Calculated properties

compound  space group  method  result
tetragonal molybdenum silicide Mo2Si  I4/mcm  a learned potential, harmonic, on a structure that the potential relaxed and DFT didn't  MLIP ratio of the top to the bottom of the first phonon gap (1 if gapless) 1.2; zero-point vibrational energy (ZPVE) from a machine-learning interatomic potential 46.5 meV/atom; vibrational entropy at 298 K by a learned potential 74.1 J/(mol K)
tetragonal Co-Ni-Ga compound Co4Ni3Ga  I4/mmm  PBEsol+DMFT  electronic heat capacity coefficient 115.44 mJ/(mol K²)
monoclinic Al3PAsSb  Cm  PET-OMAD-S (machine-learned potential)  lowest zone-centre optic mode frequency (negative when imaginary) 75.75 cm-1; mean linear thermal expansivity at 300 K 3.284 ×10⁻⁶ K⁻¹; mode-averaged Grüneisen parameter at T = 300 K 0.421; isobaric heat capacity at 300 K 131.76 J/(mol K); S at 298.15 K 168.30 J/(mol K)
KSrAsO4·8H2O  I41md  DFT (r2SCAN)  molar heat capacity at constant volume at 50 K 78 J/(mol K); molar heat capacity at constant volume at 100 K 186 J/(mol K); molar heat capacity at constant volume at 200 K 313 J/(mol K); molar heat capacity at constant volume at 298 K 400 J/(mol K); molar heat capacity at constant volume at 600 K 533 J/(mol K); molar heat capacity at constant volume at 1000 K 614 J/(mol K)